Formula & Space group & Functional & Result \\
\hline
WO3N2H4 & P3221 & r2SCAN+U+rVV10 & C11 83.4 GPa; C12 26.8 GPa; C13 7.0 GPa; C33 95.4 GPa; C44 12.7 GPa; C14 -1.2 GPa \\
CaNiSi & P4/nmm, tetragonal & r2SCAN meta-GGA & C11 156 GPa; C12 25.7 GPa; C13 43.8 GPa; C33 85.1 GPa; C44 41.7 GPa; C66 42.7 GPa \\
Sr8PdAu2 & C2/m & r2SCAN meta-GGA & C11 35.6 GPa; C12 17.6 GPa; C13 13.8 GPa; C22 32.3 GPa; C23 14.9 GPa; C33 33.9 GPa \\
La2Co2Ga & Immm & r2SCAN meta-GGA & C11 109 GPa; C12 36.7 GPa; C13 53.4 GPa; C22 83.7 GPa; C23 33.1 GPa; C33 80.7 GPa \\
SrRuSi2 & P21/m & r2SCAN meta-GGA & C11 204 GPa; C12 69.8 GPa; C13 61.4 GPa; C22 164 GPa; C23 72.1 GPa; C33 182 GPa \\
Sr6CaSn3N2 & Cmmm, orthorhombic & r2SCAN meta-GGA & C11 90.1 GPa; C12 22.1 GPa; C13 17.2 GPa; C22 67.6 GPa; C23 23.7 GPa; C33 92.7 GPa \\
zinc orthoarsenite & Pbam, orthorhombic & r2SCAN meta-GGA & C44 17.7 GPa; C55 19.3 GPa; C66 25.1 GPa \\
Sc2ON & C2/c, monoclinic & r2SCAN meta-GGA & C46 -1.6 GPa \\